Computed values

Compound & Symmetry & System & Functional & Remark & Result \\
\hline
Co$_{2}$Sb$_{2}$ScV & Pmn2$_{1}$ & - & r2SCAN meta-GGA & - & electron Fröhlich coupling constant 0.469; E$_{b}$ (electron polaron) 17 meV; electron effective mass including polaronic renormalisation 1.8 m_e; Frohlich coupling strength for holes 0.473; polaronic binding energy of a hole 16 meV; average longitudinal optical (LO) phonon energy 35 meV \\
AlCaPd$_{2}$ & R$\bar{3}$m & - & r2SCAN meta-GGA & - & ħω_p (intraband, unscreened) 6.73 eV; minimum Drude plasma frequency over polarization directions 5.02 eV; lowest volume plasmon energy E$_{p}$ 6.88 eV; plasmonic quality factor −ε$_{1}$/ε$_{2}$ at 633 nm 1.4; α$_{s}$ (opaque sample) 30 % \\
Tl3ScU2Se6 & C2/m & - & r2SCAN+rVV10 & - & E$_{hull}$ 20 meV per atom; energy of cohesion 4.56 eV per atom; calculated density 7.78 g cm⁻³; formation energy E$_{f}$ calculated with spin–orbit coupling (SOC) -1.220 eV per atom \\
Bi$_{3}$Se$_{4}$ & C2/m & - & r2SCAN+rVV10 & - & ħω_p (intraband, unscreened) 2.80 eV; minimum Drude plasma frequency over polarization directions 1.45 eV; lowest volume plasmon energy E$_{p}$ 16.14 eV; α$_{s}$ (opaque sample) 55 %; luminous transmittance of a 10 nm thick film 22 %; spectral width of the hyperbolic regime 0.14 eV \\
NiO$_{6}$U$_{2}$ & P321 & - & r2SCAN+U & - & calculated min. direct gap 2.34 eV; calculated energy gap including spin-orbit interaction 1.96 eV \\
Au$_{4}$InY$_{2}$Zn & P4/mmm & - & r2SCAN meta-GGA & - & Au–Zn nearest-neighbor distance 2.93 angstrom; Y–Au nearest-neighbor distance 2.93 angstrom; Au–In nearest-neighbor distance 3.02 angstrom \\
Hf$_{3}$O$_{8}$Si & P$\bar{4}$3m & positive charge carriers (holes) & HSE06+SOC & The holes are so heavy that they may hop rather than move in bands, which the calculation assumes & thermopower S with 1e+18 carriers/cm³ at 900 K 913 μV/K; thermopower S with 1e+19 carriers/cm³ at 900 K 715 μV/K; thermopower S with 1e+20 carriers/cm³ at 900 K 517 μV/K; thermopower S with 1e+21 carriers/cm³ at 900 K 317 μV/K \\
Fm-3m Xe(110) on F-43m YNiSb(110) & - & - & r2SCAN+rVV10 & - & work of separation 0.274 J/m²; shortest film–substrate distance 3.35 angstrom; interface dipole (ID) -0.950 eV \\
CuScY$_{2}$ & P4mm & - & PET-OMat-S (machine-learned potential) & - & Voigt–Reuss–Hill shear modulus 23.06 GPa; Young's modulus (Voigt–Reuss–Hill average) 59.55 GPa; C$_{11}$ 75.88 GPa; C$_{12}$ 31.07 GPa; C$_{13}$ 38.50 GPa; C$_{33}$ 60.78 GPa \\
NOZr$_{3}$ & R$\bar{3}$ & (10$\bar{1}$0) facet, outermost layer NOZr3, subsurface NOZr3 & r2SCAN meta-GGA & - & E$_{vac}$ − E$_{F}$ 3.4 eV \\
MgHgSeS & R3m & - & r2SCAN+rVV10 & - & bulk modulus B 55 GPa \\
CuS$_{3}$SbSr & P2$_{1}$/m & - & r2SCAN meta-GGA & - & energy separation between the two highest valence bands 0.13 eV \\
BaAl2O(BO3)2 & R32 & - & r2SCAN0 & - & net spin moment 0.0 μ_B/atom \\
Ga4AlInN6 & R3 & - & r2SCAN meta-GGA & - & bulk modulus B 187 GPa \\
NaMgSb & P4/nmm & holes & r2SCAN+SOC & - & thermopower S with 1e+18 carriers/cm³ at 300 K 436 μV/K; thermopower S with 1e+19 carriers/cm³ at 300 K 257 μV/K; thermopower S with 1e+20 carriers/cm³ at 300 K 148 μV/K; thermopower S with 1e+21 carriers/cm³ at 300 K 58 μV/K \\
AuSe$_{3}$SrY & Cmcm & - & r2SCAN+rVV10 & - & ΔE$_{f}$ -1.7 eV per atom \\
BaMo$_{2}$O$_{9}$Te & P2$_{1}$ & positive charge carriers (holes) & r2SCAN+SOC & The holes are so heavy that they may hop rather than move in bands, which the calculation assumes & peak thermoelectric power factor per relaxation time at 300 K 6.8 ×10¹⁰ W/(m K² s) \\
NpO$_{6}$PuTl & C2/m & - & r2SCAN+U & - & magnetic moment on the plutonium atom 2.72 Bohr magnetons \\
Bi$_{2}$O$_{9}$Si$_{3}$ & P6$_{3}$/m & - & r2SCAN meta-GGA & - & r2SCAN-calculated ε$_{inf}$ 3.39 \\
IrRh$_{3}$Si$_{4}$Y$_{2}$ & P$\bar{4}$m2 & - & r2SCAN meta-GGA & - & D(E$_{F}$) with spin-orbit interaction 0.40 per eV per atom; cohesion energy calculated with SO coupling 6.08 eV per atom \\
cubic O$_{3}$Y$_{2}$ & - & evaluated at temperature T = 300 K & r2SCAN meta-GGA & - & size of cubic forces relative to harmonic forces in per cent for classical thermal motion 14; four-phonon share of heat-carrying phonon scattering in per cent 2; off-diagonal contribution to lattice thermal conductivity in percent 7 \\
AcBrPd & P$\bar{3}$m1 & - & r2SCAN+rVV10 shifted to the HSE06 gap & - & calculated absorption threshold measured from the band-gap energy 0.07 eV; E$_{onset}$ (direct absorption, α = 10/μm) 0.84 eV; direct absorption coefficient at 589 nm 37 per μm; η$_{max}$ of an ideal 0.5 μm thick solar cell (direct transitions only) 22.8 % \\
CuRhSe$_{2}$ & P2$_{1}$/m & - & r2SCAN meta-GGA & - & electron effective mass at 12° from the normal to the ab plane 0.26 m_e; m$_{e}$* along b 0.31 m_e; electron effective mass along a direction 12° from [100] 0.37 m_e \\
C15H10ClNO2 & P-1 & - & r2SCAN+rVV10 & - & mean atomic volume 10 Å³ per atom \\